DFT results

Task: estimate the r2SCAN+U result for Cs1 I6 In2 Pu1 (P1).
Answer: unit cell volume 506.2 Å³ and number of formula units Z 1

Q: What does PET-OMAD-S (machine-learned potential) give for ordered Cs0.5K0.5Cl0.5I0.5 (R3m)?
A: The unit cell volume (hexagonal axes, 12 atoms) is 498.9 Å³ and the volume per atom is 41.58 Å³.

Task: estimate the r2SCAN meta-GGA result for LiCaP3O9 (P-1).
Answer: unit cell volume 331.8 Å³ and number of formula units Z 2

Task: estimate the CHGNet 0.3.0 (machine-learned potential) result for Fe1 O6 Sc2 Sr1 (R-3).
Answer: unit cell volume (hexagonal axes) 404.3 Å³, number of formula units Z 3 and volume per atom 13.48 Å³

Q: What does r2SCAN meta-GGA give for Co1 Hf3 (Cmcm)?
A: The unit cell volume is 306.9 Å³ and the number of atoms in the cell is 16.

Task: estimate the r2SCAN meta-GGA result for Ag5AuCu2 (I4/mmm).
Answer: unit cell volume 254.8 Å³, number of atoms in the cell 16 and volume per atom 15.92 Å³

Task: estimate the r2SCAN meta-GGA result for Bi2 Sc3 (R-3m).
Answer: unit cell volume (hexagonal axes) 814.6 Å³, number of atoms in the cell 30 and volume per atom 27.15 Å³

Task: estimate the PET-MAD-S 1.6 (machine-learned potential) result for Cd3 Se2 Te2 Zn1 (Cmm2).
Answer: unit cell volume 483.9 Å³, number of formula units Z 2 and volume per atom 30.24 Å³